Simulation summary

| compound | symmetry | case | method | remark | result | measured |
|---|---|---|---|---|---|---|
| Ag13Au2 | P-1, No. 2 | - | r²SCAN | - | DOS at E_F 0.25 per eV per atom | - |
| FeAlO3 | R3c, No. 161 | - | the RPA on formation and cohesion (on r²SCAN's orbitals) | - | formation energy E_f at the RPA level -2.51 eV/atom; RPA cohesive energy 5.48 eV/atom | - |
| Fr3CoCl5 | I4/mcm, No. 140 | - | r²SCAN+U+rVV10 | - | μ_0M_s 0.11 T | - |
| InGaAl4As6 | P3m1, No. 156 | neutral arsenic-on-indium antisite, relative to the pure elements, supercell of 48 atoms | r²SCAN+D3(BJ) | - | ΔE_f 1.72 eV | - |
| Cs2Pa2USe6 | C2/m | - | r²SCAN+rVV10 | - | shortest Pa–Se distance 2.90 Å; shortest U–Se distance 2.95 Å; shortest Cs–Se distance 3.59 Å | - |
| Nb4VB6 | Cmmm, No. 65 | - | r²SCAN | - | local magnetic moment on V 0.08 μ_B | - |
| RhSbO4 | I4_1md, No. 109 | - | r²SCAN | - | computed E_g^dir 0.89 eV | - |
| LaCuGa2Al | I-4m2, No. 119 | - | r²SCAN | - | La 5d projected DOS at the Fermi level (states/eV per La atom) 0.49; La 4f projected DOS at the Fermi level (states/eV per La atom) 0.062; Cu 3d projected DOS at the Fermi level (states/eV per Cu atom) 0.081; Ga 4s projected DOS at the Fermi level (states/eV per Ga atom) 0.015; Ga 4p projected DOS at the Fermi level (states/eV per Ga atom) 0.24; Al 3p projected DOS at the Fermi level (states/eV per Al atom) 0.13 | - |
| Sc5RhPt2 | Pbam, No. 55 | - | r²SCAN | - | unscreened Drude plasma frequency ħω_p 2.39 eV; lowest bare plasma energy over all polarisations 2.10 eV; lowest plasmon energy ħω_pl 12.09 eV; localised surface plasmon Q factor (−ε_1/ε_2) for 633 nm light 0.07; absorptance averaged over the solar spectrum in the opaque limit 46 %; luminous transmittance of a 10 nm thick film 34 % | - |
| InAl3P4 | P-43m, No. 215 | hole trapped by its own lattice distortion | r²SCAN | no self-trapped carrier was found | self-trapping energy E_ST 0.00 eV | - |
| SrLaAgSi3 | Fmmm | - | r²SCAN | - | n(Si 3p) per atom summed over filled states 3.2; silicon 3p band centre (filled states only, Fermi level at zero) -2.98 eV | - |
| TlHgV2Br8 | P1, No. 1 | - | r²SCAN+U+rVV10 shifted to the HSE06 gap | - | long-wavelength limit of the optical refractive index n_∞ 2.14; ion-clamped dielectric constant 4.56; refractive index at 589 nm 2.24; Δn (long-wavelength limit) 0.101; 589 nm birefringence 0.398; absorption threshold for vertical transitions at α = 1 μm⁻¹ 1.80 eV | - |
| Be3MgSeTe3 | R3m, No. 160 | under uniaxial strain of -0.8% in the [0001] direction | GFN1-xTB (tight binding) | - | lowest optical phonon frequency at Γ (imaginary shown as negative) 49.37 1/cm | - |
| RuRhGa2 | P4/mmm | neutral Rh vacancy, 32-atom cell | PBEsol+DMFT | - | largest local d moment surviving at long times in the paramagnet 0.086 μ_B; max. d-shell μ_inst 1.445 μ_B | - |
| Ba2SrNpS6 | P2_1/c, No. 14 | - | r²SCAN+rVV10 shifted to the HSE06 gap | - | computed onset–gap separation (E_onset − E_gap) 0.12 eV; absorption threshold for vertical transitions at α = 10 μm⁻¹ 1.98 eV; direct contribution to the absorption coefficient at 589 nm 19 per μm; ideal solar cell efficiency η (thickness L = 0.5 μm, direct absorption) 25.3 % | - |
| Sr2Ta2O7 | Cmcm | at 15 GPa | AM05 | - | computed band gap 2.82 eV | Sr2Ta2O7 (Cmcm) at ambient pressure: band gap 4.5 eV |
| Nb2MoO8 | P1, No. 1 | zirconium replacing niobium (site 2 of 2), site fraction 1/6 | optB88-vdW | doubtful | net spin magnetic moment per cell 0.054 μ_B; highest spin moment of any atom 0.009 μ_B | - |
| Ti8C3N4 | C2/m | - | r²SCAN+rVV10 | - | V/N 10.3 Å³ per atom | - |
| BaCrNiAs2 | I-4m2, No. 119 | under 16 GPa | PBEsol+DMFT | - | largest local d moment surviving at long times in the paramagnet 1.463 μ_B; max. d-shell μ_inst 2.467 μ_B; QP mass enhancement 2.541 | - |
| Cr2Se2ClI | Pmm2 | - | r²SCAN+rVV10 | - | highest spin moment of any atom 3.153 μ_B | - |
| Ho6ErS8 | Fm-3m, No. 225 | gap: HSE06, wavelength: 365, period: 100, width: 30, height: 150 | Meep, on PBEsol | - | wire grid polarizer contrast ratio at 365 nm 8.9 dB; transmission of the wire grid at 365 nm 77 % | - |
| Ba6NiAu3 | P2_1/c, No. 14 | - | r²SCAN | - | average partial charge on barium by Bader partitioning 1.03 e; average partial charge on nickel by Bader partitioning -1.52 e; average partial charge on gold by Bader partitioning -1.55 e | - |
| Ba16Ga8TaNb7O48 | P3m1, No. 156 | - | r²SCAN | - | net spin moment 0.00 μB/atom | - |
| IrPd5Al6 | Immm, No. 71 | - | r²SCAN | - | ρλ along the worst axis 13.1 ×10⁻¹⁶ Ω m² | - |